DFT results

formula  symmetry  system  functional  remark  result
Ga2SrO4  P21/c  point defect Li_Sr, site 4e at 0.22 0.61 0.23  DD-RSH-CAM  -  transition level above valence band (0/-1) 2.56 eV; transition level below conduction band (0/-1) 4.06 eV
SrS3  P-421m  point defect F_S, site 4e at 0.18 0.68 0.47  DD-RSH-CAM  -  transition level above valence band (+1/0) 0.71 eV; transition level below conduction band (+1/0) 2.34 eV; transition level above valence band (0/-1) 1.19 eV; transition level below conduction band (0/-1) 1.86 eV
wurtzite ZnO  -  point defect C_O  DD-RSH-CAM  -  transition level above valence band (+4/+3) 1.70 eV; transition level below conduction band (+4/+3) 2.23 eV; transition level above valence band (+1/0) 2.48 eV; transition level below conduction band (+1/0) 1.45 eV; transition level above valence band (0/-1) 3.37 eV; transition level below conduction band (0/-1) 0.55 eV
SnMgAsP  I212121  point defect Li_Mg  DD-RSH-CAM  -  transition level above valence band (0/-1) 0.04 eV; transition level below conduction band (0/-1) 1.82 eV
moganite (SiO2)  -  point defect Cu_i  HSE06 hybrid DFT  -  transition level above valence band (+2/+1) 1.47 eV; transition level below conduction band (+2/+1) 6.30 eV; transition level above valence band (+1/-1) 6.34 eV
Al2InP3  Cc  point defect P_In  DD-RSH-CAM  further charges may be stable  transition level above valence band (+2/+1) 1.20 eV; transition level below conduction band (+2/+1) 1.27 eV; transition level above valence band (+1/0) 1.45 eV; transition level below conduction band (+1/0) 1.02 eV
BeAg2SiS4  I-4  point defect Be_Si  HSE06 hybrid DFT  -  transition level above valence band (+1/0) 0.19 eV; transition level below conduction band (+1/0) 3.19 eV; transition level above valence band (0/-1) 0.89 eV; transition level below conduction band (0/-1) 2.49 eV; transition level above valence band (-1/-2) 1.00 eV; transition level below conduction band (-1/-2) 2.38 eV
bixbyite In2O3  Ia-3  O_i–Si_In pair  r2SCAN meta-GGA  -  transition level above valence band (+3/+2) -0.64 eV; transition level above valence band (+2/+1) 0.01 eV; transition level above valence band (+1/-1) 1.46 eV
arsenopyrite-type RhSb2  -  point defect V_Sb, site 4e at 0.35 0.64 0.13  r2SCAN with HSE06 band edges  further charges may be stable  transition level above valence band (0/-1) 0.01 eV; transition level below conduction band (0/-1) 0.10 eV
BeCu2SiTe4  I-42m  point defect Cu_Be  HSE06 hybrid DFT  -  transition level above valence band (0/-1) 0.04 eV; transition level below conduction band (0/-1) 0.78 eV
BaGeTeO6  P-6c2  point defect Ge_Te  HSE06 hybrid DFT  -  transition level above valence band (+1/-1) 1.42 eV; transition level below conduction band (+1/-1) 3.52 eV; transition level above valence band (-1/-2) 2.37 eV; transition level below conduction band (-1/-2) 2.58 eV
fergusonite TaTbO4  -  point defect Tb_Ta  r2SCAN with HSE06 band edges  further charges may be stable; 4f levels left out  transition level above valence band (-1/-2) 1.57 eV; transition level below conduction band (-1/-2) 4.13 eV